Calculated properties

With r2SCAN+rVV10, we obtain for W2TaS2Se4 (P3m1) a unit-cell volume of 182.9 Å³ and a number of atoms in the cell of 9.
Calculations on Sn5In3 (Pmmm) with PBEsol yield a unit-cell volume (8 atoms) of 209.3 Å³.
Calculations on CeTl2P2S7 (P2_1/c) with HSEsol yield a unit-cell volume of 1217 Å³ and a number of atoms in the cell of 48.
With PBEsol, we obtain for InRh4HfMg2 (P4/mmm) a unit-cell volume of 123.8 Å³ and a number of formula units Z of 1.
Calculations on Au8TaZr (Cmmm) with SCAN+rVV10 yield a unit-cell volume of 347.5 Å³ and a number of atoms in the cell of 20.
With r2SCAN, we obtain for Ga4Ni12N3 (Im-3m) a unit-cell volume of 403.9 Å³ and a number of atoms in the cell of 38.
With PET-OMAD-S (machine-learned potential), we obtain for LiKTe (P4/nmm) a unit-cell volume (Z = 2) of 174.1 Å³ and a volume per atom of 29.02 Å³.
With LDA, we obtain for 1T-PtSe2 (P-3m1) a unit-cell volume (3 atoms) of 57.55 Å³.
With r2SCAN, we obtain for GaZn2Sr2LiN4 (C2/m) a unit-cell volume (Z = 4) of 526.4 Å³ and a volume per atom of 13.16 Å³.
Calculations on Zn2PCl2 (C2/m) with r2SCAN yield a unit-cell volume of 416.4 Å³, a number of formula units Z of 4 and a volume per atom of 20.82 Å³.
Calculations on KZn4B3O9 (P2/c) with HSE06 yield a unit-cell volume of 441.3 Å³ and a number of formula units Z of 2.
With LDA, we obtain for RbAuTe (P63/mmc) a unit-cell volume (6 atoms) of 187.6 Å³ and a volume per atom of 31.26 Å³.